Calculated properties

Task: estimate the r2SCAN+rVV10 result for GaInTe (P3m1, #156).
Answer: EFG tensor eigenvalue Vzz for In -1.52 ×10²¹ V/m², EFG asymmetry parameter η at the In site 0.00, magnitude of the In quadrupole coupling constant 28.4 MHz, position of the highest-frequency peak in the indium NQR spectrum 4.74 MHz, EFG tensor eigenvalue Vzz for Ga -1.09 ×10²¹ V/m² and EFG asymmetry parameter η at the Ga site 0.00

Task: estimate the r2SCAN result for ZnMg4Ba (Pmma, #51).
Answer: EFG tensor eigenvalue Vzz for Ba 5.35 ×10²¹ V/m², EFG asymmetry parameter η at the Ba site 0.08, magnitude of the Ba quadrupole coupling constant 30.5 MHz, position of the highest-frequency peak in the barium NQR spectrum 15.3 MHz, EFG tensor eigenvalue Vzz for Zn -2.08 ×10²¹ V/m² and EFG asymmetry parameter η at the Zn site 0.90

Task: estimate the r2SCAN result for Al8Sc3Ca (R3m, #160).
Answer: EFG tensor eigenvalue Vzz for Ca -0.12 ×10²¹ V/m², EFG asymmetry parameter η at the Ca site 0.00, magnitude of the Ca quadrupole coupling constant 0.123 MHz and position of the highest-frequency peak in the calcium NQR spectrum 0.026 MHz

Task: estimate the r2SCAN result for CsTm(SeO3)Cl2 (P21/c).
Answer: EFG tensor eigenvalue Vzz for Cs -6.54 ×10²¹ V/m², EFG asymmetry parameter η at the Cs site 0.85, magnitude of the Cs quadrupole coupling constant 0.543 MHz, position of the highest-frequency peak in the cesium NQR spectrum 0.107 MHz, EFG tensor eigenvalue Vzz for Se -35.5 ×10²¹ V/m² and EFG asymmetry parameter η at the Se site 0.15